Simulation summary

Crystal	Symmetry	System	measured	Method	Remark	Energy of formation [eV/atom]
hafnium cobalt silicide (Hf3Co4Si4)	Immm, orthorhombic	without spin polarization	-	r2SCAN	-	-0.7
Ba4PBiS	I4mm, tetragonal	-	-	PBEsol	-	-1.1
scandium palladium aluminum silicide (Sc3PdAl3Si2)	P-62m, hexagonal	-	-	r2SCAN	-	-0.8
trinickel boride	Pnma, orthorhombic	-	formation enthalpy = -88.9 kJ/mol (orthorhombic, 298 K)	r2SCAN	-	-0.2
sodium calcium platinum germanide (NaCaPt2Ge)	C2, monoclinic	-	-	r2SCAN	-	-0.8
magnesium tantalum oxide (MgTa5O12)	C2, monoclinic	-	-	PBEsol	-	-2.6
barium silver indium germanide (Ba2Ag4InGe3)	P-4m2, tetragonal	-	-	r2SCAN	-	-0.3
Au-Cu-Bi compound Au2CuBi	Fm-3m, cubic	-	-	PBEsol	-	0.2
AgBi2SbO6	P21/c	-	-	r2SCAN+rVV10	-	-1.3
TaNb4Zn	P4/mmm	-	-	r2SCAN	-	0.0
tantalum vanadium carbide (Ta2V2C3)	C2/m, monoclinic	-	-	r2SCAN	-	-0.7
tetragonal bismuth oxybromide	-	-	formation enthalpy = -297 kJ/mol, or -1.03 eV/atom	r2SCAN	-	-1.2
Cr-Fe-Rh compound CrFe2Rh	I4/mmm, tetragonal	-	-	LDA	doubtful: it includes the strain energy of another functional's geometry	0.0
Co-Pd-Cu compound CoPd6Cu3	P2_1/m, monoclinic	-	-	r2SCAN	-	-0.1
ReCl3	R-3m	-	formation enthalpy = -263.6 kJ/mol (hexagonal, 298 K)	HSE06	it relaxed far from the starting structure	-0.8
strontium gold indium germanide (Sr3AuIn3Ge2)	P-62m, hexagonal	-	-	PET-OMAD-S (machine-learned potential)	-	-0.6
Mg-Ta-Ru compound MgTaRu2	P4/mmm, tetragonal	-	-	RPA@r2SCAN	doubtful: it includes the strain energy of another functional's geometry	-0.3
CdHg3ZnTe5	R3m	-	-	r2SCAN	-	-0.3
TaMoVCrC2	Pm, monoclinic	1/1 SL	-	r2SCAN	-	-0.3
cesium lithium aluminum oxide (CsLi2Al3O6)	P2_1/m, monoclinic	without spin polarization	-	r2SCAN	-	-2.8
Ra4PBr4	C2/m, monoclinic	-	-	r2SCAN+rVV10	-	-1.9
Ca-Au compound CaAu2	Imma, orthorhombic	-	-	r2SCAN	-	-0.8
GaAlAs2	Pmm2	-	-	PET-OMAD-S (machine-learned potential)	-	-0.4
GeVTe4	Cmc2_1, orthorhombic	-	-	r2SCAN+rVV10	-	-0.2